## Ba-Pd-Sn compound BaPdSn4 (No. 63)
DFT (r2SCAN) results
reflectivity at 450 nm: 64 %
reflectivity at 550 nm: 65 %
reflectivity at 633 nm: 70 %
reflectivity at 650 nm: 71 %

## Y4Ir2Ag (R-3m)
DFT (r2SCAN) results
Drude plasma energy ħΩ_p: 4.23 eV
√⟨v_F²⟩: 5.05 ×10⁵ m/s
figure of merit ρ_0λ: 14.4 ×10⁻¹⁶ Ω m²
lowest free-carrier plasma energy: 4.07 eV
largest intraband plasma frequency: 4.31 eV
ρ × λ (best axis): 14.0 ×10⁻¹⁶ Ω m²

## TiNb3(PO4)6 (No. 1)
r2SCAN+U results
mean Bader effective charge Q_B of Ti: 2.24 e
mean Bader effective charge Q_B of Nb: 3.03 e
mean Bader effective charge Q_B of P: 3.92 e
mean Bader effective charge Q_B of O: -1.45 e

## rubidium cadmium plutonium chloride (RbCd2PuCl8) (No. 2)
r2SCAN+rVV10 results
energy above the hull (EAH): 95 meV per atom
atomization energy per atom: 3.34 eV/atom
crystallographic density D_x: 3.99 g cm⁻³
energy of formation including the spin-orbit interaction: -1.853 eV/atom

## CoRh2InB (P4/mmm)
DFT (r2SCAN) results
density of states at the Fermi level: 0.38 per eV per atom

## GaSiO3 (No. 162), calculated at 300 K
DFT (r2SCAN) results
phononic part of the thermal conductivity: 43 W/(m·K)
isotopically pure lattice thermal conductivity: 44 W/(m·K)
phonon thermal conductivity for a grain size of 100 nm: 14 W/(m·K)
thermal diffusivity of the lattice: 19 mm²/s
ρc_v: 2.32 MJ/(m³ K)
heat-capacity-weighted anharmonic phonon linewidth as a percentage of frequency: 0.72

## Sr2CoO2Cl2 (No. 139)
DFT (r2SCAN) results
lowest Γ-point phonon frequency excluding acoustic modes (imaginary reported as negative): 92.29 cm-1

## 4H-carborundum, Ba_C defect, Wyckoff position 2b at (1/3, 2/3, 0.44)
r2SCAN with HSE06 band edges results
remark: further charges may be stable
charge-state transition level (4+/3+) referenced to the VBM: 0.60 eV
charge-state transition level (4+/3+) under the CBM: 2.54 eV
charge-state transition level (3+/2+) referenced to the VBM: 1.06 eV
charge-state transition level (3+/2+) under the CBM: 2.08 eV
charge-state transition level (2+/1+) referenced to the VBM: 1.95 eV
charge-state transition level (2+/1+) under the CBM: 1.20 eV